{"formula": "Ba₂La₄CuPtO₁₀", "sg": "Cmmm", "xc": "r2SCAN+U", "density [g/cm³]": 7.42, "energy above competing phases [meV/atom]": 0}
{"formula": "YCrFeSi₂", "sg": "I4̄m2", "xc": "r2SCAN", "field gradient Vzz (Fe) [×10²¹ V/m²]": -0.87, "field gradient's asymmetry (Fe)": 0.00, "field gradient Vzz (Si) [×10²¹ V/m²]": 2.01, "field gradient's asymmetry (Si)": 0.64}
{"formula": "Eu2MnH6", "sg": "P-3m1", "xc": "PBEsol", "density [g/cm³]": 7.090, "mean distance to the nearest neighbour [Å]": 1.851, "lattice constant a [Å]": 4.900, "lattice constant c [Å]": 4.111, "mean distance from the Mn site to its 6 nearest neighbours [Å]": 1.679}
{"formula": "NiSe2", "sg": "P-3m1", "xc": "r2SCAN+rVV10", "shear modulus [GPa]": 28.9, "Young's modulus [GPa]": 75.0, "Poisson ratio": 0.30, "density [g/cm³]": 6.64, "hydrostatic bulk modulus [GPa]": 49.0, "universal anisotropy index": 4.3, "observed": "NiSe2 (pyrite, Pa-3): density = 6.72 g/cm³ (powder, 298 K, pycnometry)"}
{"formula": "zinc-blende InP", "sg": "F-43m", "case": "Cd on In's site next to a vacancy of In", "xc": "HSE06", "remark": "Cd_In–v_In can rearrange into a lower defect; shallow levels aren't counted", "lowest stable charge [e]": -3}
{"formula": "RbK2NaI4", "sg": "P2/m", "xc": "r2SCAN+rVV10", "nearest neighbours (Na–I) [Å]": 3.35, "nearest neighbours (K–I) [Å]": 3.42, "nearest neighbours (Rb–I) [Å]": 3.53}
{"formula": "Sr₄Pd₃Pt", "sg": "Pmm2", "xc": "r2SCAN", "permittivity at 633 nm (ε1)": -0.12, "permittivity at 633 nm (ε2)": 11}
{"formula": "amorphous aluminum strontium titanium oxide (Al₀.₅Sr₀.₃₂Ti₀.₁₈O₁.₄₃)", "xc": "r2SCAN+rVV10", "remark": "a learned potential made the glass", "Cahill-Pohl minimum thermal conductivity at 300 K [W/(m K)]": 0.95, "Cahill-Pohl minimum thermal conductivity at high temperature [W/(m K)]": 1.1, "longitudinal speed of sound [km/s]": 5.38, "transverse speed of sound [km/s]": 2.86}
{"formula": "C₁₅H₁₈N₂O₂S", "sg": "P1̄", "xc": "r2SCAN+rVV10", "formation energy [eV/atom]": -0.17}
{"formula": "Sr4NbVO8", "sg": "Cmmm", "xc": "r2SCAN+U", "density [g/cm³]": 5.25}
{"formula": "SrLaCuTe₂S", "sg": "Cmcm", "xc": "r2SCAN+rVV10", "rms displacement at 298 K (Sr, a) [Å]": 0.101, "rms displacement at 298 K (Sr, b) [Å]": 0.108, "rms displacement at 298 K (Sr, c) [Å]": 0.129, "rms displacement at 298 K (La, a) [Å]": 0.085, "rms displacement at 298 K (La, b) [Å]": 0.101, "rms displacement at 298 K (La, c) [Å]": 0.090}
{"formula": "Y₂O₂Te", "sg": "P6₃/mmc", "xc": "r2SCAN", "mean Bader basin volume (Y) [Å³]": 13.7, "mean Bader basin volume (O) [Å³]": 15.4, "mean Bader basin volume (Te) [Å³]": 36.8}
{"formula": "Ba₂P₂S₆", "sg": "P2₁/c", "case": "S-site N, 4e site, x = 0.14, y = 0.21, z = 0.96, in the growth limit that most favours the defect", "xc": "r2SCAN+rVV10 with HSE06 band edges", "formation energy with Fermi level at valence band top (charge +2) [eV]": 2.00, "formation energy with Fermi level at valence band top (charge +1) [eV]": 1.57, "formation energy with Fermi level at valence band top (charge 0) [eV]": 2.41, "formation energy with Fermi level at valence band top (charge -1) [eV]": 3.73}
{"formula": "CsKSrI₄", "sg": "I4mm", "xc": "r2SCAN+rVV10", "energy above hull [meV/atom]": 100, "cohesive energy [eV/atom]": 3.10, "density [g/cm³]": 3.48, "formation energy with spin-orbit coupling [eV/atom]": -1.733}
{"formula": "CaAl₅", "sg": "P6/mmm", "xc": "r2SCAN", "resistivity times mean free path along worst axis [×10⁻¹⁶ Ω m²]": 13.1}
{"formula": "KCdPuTe3", "sg": "Cmcm", "xc": "HSE06", "calculated band gap [eV]": 1.66}